Computed values

- MgZr3C [Pm-3m]: r2SCAN NN Zr–C separation 2.30 Å, NN Mg–Zr separation 3.25 Å